Computed values

With r²SCAN+rVV10, we obtain for melt-quenched amorphous (Al₂O₃)₀.₃₆₁(Y₂O₃)₀.₃₁₉(HfO₂)₀.₃₁₉ (remark: a learned potential made the glass; this method failed its lab check; its conductivities tend to be low) an Allen-Feldman thermal conductivity at 600 K of 1.06 W m-1 K-1. With r²SCAN+rVV10, we obtain for melt-quenched amorphous (HfO₂)₀.₆₅₂(Al₂O₃)₀.₀₈₇(ZrO₂)₀.₁₇₄(BaO)₀.₀₈₇ (remark: a learned potential made the glass; this method failed its lab check; its conductivities tend to be low) an Allen-Feldman thermal conductivity at 100 K of 0.375 W m-1 K-1, an Allen-Feldman thermal conductivity at 150 K of 0.520 W m-1 K-1, an Allen-Feldman thermal conductivity at 200 K of 0.631 W m-1 K-1, an Allen-Feldman thermal conductivity at 250 K of 0.714 W m-1 K-1, an Allen-Feldman thermal conductivity at 400 K of 0.849 W m-1 K-1 and an Allen-Feldman thermal conductivity at 500 K of 0.892 W m-1 K-1. With r²SCAN+rVV10, we obtain for melt-quenched amorphous (Al₂O₃)₀.₂₅(SiO₂)₀.₅(K₂O)₀.₁₇₉(SrO)₀.₀₇₁ (remark: a learned potential made the glass; the cells have voids; this method failed its lab check; its conductivities tend to be low) an Allen-Feldman thermal conductivity at 600 K of 0.858 W m-1 K-1. With r²SCAN+rVV10, we obtain for melt-quenched amorphous (Al₂O₃)₀.₃₆₁(HfO₂)₀.₃₉₅(SiO₂)₀.₂₄₅ (remark: a learned potential made the glass; this method failed its lab check; its conductivities tend to be low) an Allen-Feldman thermal conductivity at 100 K of 0.379 W m-1 K-1, an Allen-Feldman thermal conductivity at 150 K of 0.567 W m-1 K-1, an Allen-Feldman thermal conductivity at 200 K of 0.714 W m-1 K-1, an Allen-Feldman thermal conductivity at 250 K of 0.825 W m-1 K-1, an Allen-Feldman thermal conductivity at 400 K of 1.01 W m-1 K-1 and an Allen-Feldman thermal conductivity at 500 K of 1.08 W m-1 K-1. Calculations on 76.5HfO2·16.7Al2O3·6.8La2O3 glass with r²SCAN+rVV10 (remark: a learned potential made the glass; this method failed its lab check; its conductivities tend to be low) yield an Allen-Feldman thermal conductivity at 100 K of 0.379 W m-1 K-1, an Allen-Feldman thermal conductivity at 150 K of 0.534 W m-1 K-1, an Allen-Feldman thermal conductivity at 200 K of 0.656 W m-1 K-1, an Allen-Feldman thermal conductivity at 250 K of 0.747 W m-1 K-1, an Allen-Feldman thermal conductivity at 400 K of 0.897 W m-1 K-1 and an Allen-Feldman thermal conductivity at 500 K of 0.944 W m-1 K-1. With r²SCAN+rVV10, we obtain for amorphous Ti60Ta40 oxide (remark: a learned potential made the glass; this method failed its lab check; its conductivities tend to be low) an Allen-Feldman thermal conductivity at 100 K of 0.406 W m-1 K-1, an Allen-Feldman thermal conductivity at 150 K of 0.577 W m-1 K-1, an Allen-Feldman thermal conductivity at 200 K of 0.703 W m-1 K-1, an Allen-Feldman thermal conductivity at 250 K of 0.796 W m-1 K-1, an Allen-Feldman thermal conductivity at 400 K of 0.954 W m-1 K-1 and an Allen-Feldman thermal conductivity at 500 K of 1.01 W m-1 K-1. With r²SCAN+rVV10, we obtain for melt-quenched amorphous (SiO₂)₀.₉₀₇(Li₂O)₀.₀₉₃ (remark: a learned potential made the glass; this method failed its lab check; its conductivities tend to be low) an Allen-Feldman thermal conductivity at 100 K of 0.449 W m-1 K-1, an Allen-Feldman thermal conductivity at 150 K of 0.637 W m-1 K-1, an Allen-Feldman thermal conductivity at 200 K of 0.769 W m-1 K-1, an Allen-Feldman thermal conductivity at 250 K of 0.865 W m-1 K-1, an Allen-Feldman thermal conductivity at 400 K of 1.03 W m-1 K-1 and an Allen-Feldman thermal conductivity at 500 K of 1.10 W m-1 K-1. Calculations on melt-quenched amorphous (HfO₂)₀.₈₅₇(Ta₂O₅)₀.₁₁₄(La₂O₃)₀.₀₂₉ with r²SCAN+rVV10 (remark: a learned potential made the glass; this method failed its lab check; its conductivities tend to be low) yield an Allen-Feldman thermal conductivity at 100 K of 0.399 W m-1 K-1, an Allen-Feldman thermal conductivity at 150 K of 0.548 W m-1 K-1, an Allen-Feldman thermal conductivity at 200 K of 0.663 W m-1 K-1, an Allen-Feldman thermal conductivity at 250 K of 0.749 W m-1 K-1, an Allen-Feldman thermal conductivity at 400 K of 0.889 W m-1 K-1 and an Allen-Feldman thermal conductivity at 500 K of 0.933 W m-1 K-1. With r²SCAN+rVV10, we obtain for melt-quenched amorphous (Al₂O₃)₀.₃₆₁(SiO₂)₀.₆₃₉ (remark: a learned potential made the glass; this method failed its lab check; its conductivities tend to be low) an Allen-Feldman thermal conductivity at 600 K of 1.29 W m-1 K-1. With r²SCAN+rVV10, we obtain for melt-quenched amorphous (In₂O₃)₀.₃₂₅(ZnO)₀.₃₄₄(SnO₂)₀.₃₃₁ (remark: a learned potential made the glass; this method failed its lab check; its conductivities tend to be low) an Allen-Feldman thermal conductivity at 600 K of 0.874 W m-1 K-1. With r²SCAN+rVV10, we obtain for melt-quenched amorphous Ge₂₉As₃₀Se₄₁ (at.%) (remark: a learned potential made the glass; this method failed its lab check; its conductivities tend to be low) an Allen-Feldman thermal conductivity at 100 K of 0.152 W m-1 K-1, an Allen-Feldman thermal conductivity at 150 K of 0.163 W m-1 K-1, an Allen-Feldman thermal conductivity at 200 K of 0.168 W m-1 K-1, an Allen-Feldman thermal conductivity at 250 K of 0.170 W m-1 K-1, an Allen-Feldman thermal conductivity at 400 K of 0.173 W m-1 K-1 and an Allen-Feldman thermal conductivity at 500 K of 0.173 W m-1 K-1. Calculations on melt-quenched amorphous Ge₁₈Te₆₆Se₁₆ (at.%) with r²SCAN+rVV10 (remark: a learned potential made the glass; this method failed its lab check; its conductivities tend to be low) yield an Allen-Feldman thermal conductivity at 600 K of 0.124 W m-1 K-1.